Simulation summary

PbSbO2Cl [Cmcm]
functional: r2SCAN
electric field gradient (EFG) Vzz at oxygen nuclei: 4.60 ×10²¹ V/m²
quadrupole asymmetry parameter for oxygen: 0.80
magnitude of the O quadrupole coupling constant: 2.85 MHz
frequency of the uppermost O NQR line: 0.779 MHz
electric field gradient (EFG) Vzz at chlorine nuclei: -0.66 ×10²¹ V/m²
quadrupole asymmetry parameter for chlorine: 0.72

Ca8AuIn2 [C2/m]
functional: r2SCAN
electric field gradient (EFG) Vzz at indium nuclei: -8.71 ×10²¹ V/m²
quadrupole asymmetry parameter for indium: 0.44
magnitude of the In quadrupole coupling constant: 163 MHz
frequency of the uppermost In NQR line: 26.7 MHz

Cs3K2PuF9 [P-3m1]
functional: r2SCAN+U
electric field gradient (EFG) Vzz at potassium nuclei: -0.40 ×10²¹ V/m²
quadrupole asymmetry parameter for potassium: 0.00
magnitude of the K quadrupole coupling constant: 0.586 MHz
frequency of the uppermost K NQR line: 0.293 MHz

Fe2RhPt [P4/mmm]
functional: r2SCAN
electric field gradient (EFG) Vzz at iron nuclei: -0.83 ×10²¹ V/m²
quadrupole asymmetry parameter for iron: 0.69
electric field gradient (EFG) Vzz at rhodium nuclei: 2.11 ×10²¹ V/m²
quadrupole asymmetry parameter for rhodium: 0.00

Na2Ag2ThSe4 [C2/m]
functional: r2SCAN+rVV10
electric field gradient (EFG) Vzz at sodium nuclei: 0.65 ×10²¹ V/m²
quadrupole asymmetry parameter for sodium: 0.12
magnitude of the Na quadrupole coupling constant: 1.63 MHz
frequency of the uppermost Na NQR line: 0.818 MHz
electric field gradient (EFG) Vzz at silver nuclei: 1.25 ×10²¹ V/m²
quadrupole asymmetry parameter for silver: 0.62

Ca3Cu4Ga4 [I-43m]
functional: r2SCAN
electric field gradient (EFG) Vzz at calcium nuclei: -3.66 ×10²¹ V/m²
quadrupole asymmetry parameter for calcium: 0.00
magnitude of the Ca quadrupole coupling constant: 3.61 MHz
frequency of the uppermost Ca NQR line: 0.774 MHz
electric field gradient (EFG) Vzz at copper nuclei: -1.45 ×10²¹ V/m²
quadrupole asymmetry parameter for copper: 0.00

filled skutterudite NdFe4P12
functional: r2SCAN
electric field gradient (EFG) Vzz at neodymium nuclei: 0.00 ×10²¹ V/m²
electric field gradient (EFG) Vzz at iron nuclei: 2.89 ×10²¹ V/m²
quadrupole asymmetry parameter for iron: 0.00
electric field gradient (EFG) Vzz at phosphorus nuclei: -5.47 ×10²¹ V/m²
quadrupole asymmetry parameter for phosphorus: 0.70

Na2CaI2Br2 [C2/m]
functional: r2SCAN+rVV10
electric field gradient (EFG) Vzz at bromine nuclei: -8.73 ×10²¹ V/m²
quadrupole asymmetry parameter for bromine: 0.17
magnitude of the Br quadrupole coupling constant: 65.1 MHz
frequency of the uppermost Br NQR line: 32.7 MHz